Simulation summary

According to DFT-r2SCAN, Sr2Pd4InAs3 in P-4m2 has a computed band gap of 0.00 eV.

At the PBEsol+D3(BJ) level, gallium sesquioxide in P63/mmc shows a computed band gap of 2.12 eV. In the lab, Ga2O3 (monoclinic, C2/m) shows a band gap of 4.9 eV.